Formula	Symmetry	System	Method	Remark	Result
BaBiNbO6 (barium bismuth niobium oxide)	P-31c, No. 163	neutral O vacancy (V_O), O-rich conditions	r2SCAN meta-GGA	-	change in total magnetization 0.0 μ_B
Rh-Pd-Pt compound Rh2Pd3Pt3	Pmmm, No. 47	-	r2SCAN meta-GGA	-	magnetisation μ_0M 0.43 T; spin polarisation P(E_F) -26 %
Cs4Mg3F10 (cesium magnesium fluoride)	Cmce, No. 64	-	r2SCAN meta-GGA	-	bulk modulus B 40 GPa
rhombohedral barium titanate	-	Cu incorporated on the Ti sublattice (Cu_Ti), at the allowed chemical potentials that minimize its formation energy	r2SCAN with HSE06 band edges	further charges may be stable	formation energy with the Fermi level at midgap 0.22 eV
C16H12BrMnN2O3S	P-1, No. 2	-	r2SCAN+rVV10	-	shortest Mn–Br bond length 2.56 angstrom
ordered ZnS0.2Te0.8	R3m, No. 160	+1.12% [11-20]/[0001] shear strain	DFT (PBEsol)	-	energy relative to the unstrained structure 0.224 meV/atom; shearing stress (τ) 0.245 GPa
Sr6AlRu2O12 (strontium aluminum ruthenium oxide)	C2/m, No. 12	-	r2SCAN meta-GGA	-	electric field gradient V_zz at Al -1.72 ×10²¹ V/m²; EFG asymmetry parameter η at the Al site 0.05; magnitude of the Al quadrupole coupling constant 6.11 MHz; max. NQR freq. (Al) 1.83 MHz; electric field gradient V_zz at Ru 2.68 ×10²¹ V/m²; EFG asymmetry parameter η at the Ru site 0.92
Mo-Rh-Co compound MoRhCo6	P4/mmm, No. 123	-	PET-OMat-S (machine-learned potential)	-	bulk modulus B 161 GPa
BAl3P3As	Pmm2, No. 25	-	mBJ	-	conduction-band effective mass 0.45 mₑ
AlSn4Sb5 (aluminum tin antimonide)	R3m, No. 160	-	r2SCAN+rVV10	-	energy above hull (E_hull) 127 meV/atom; cohesive energy 3.09 eV/atom; D_calc 4.89 g/cm3; ΔH_f (incl. SOC) 0.070 eV/atom
Li4SrP2 (lithium strontium phosphide)	R-3m, No. 166	-	r2SCAN meta-GGA	-	valence-band separation E_v1 − E_v2 0.00 eV
VReS3Te	P3m1, No. 156	-	r2SCAN+D3(BJ)	-	mean density of states in a window of roughly ±0.2 eV centred on E_F 0.485 states/eV per atom; spin polarisation in the vicinity of the Fermi level -17.72 %; modulus of rigidity (Hill average) 21.37 GPa; Hill Young's modulus E_H 55.82 GPa; C11 127.2 GPa; C12 78.34 GPa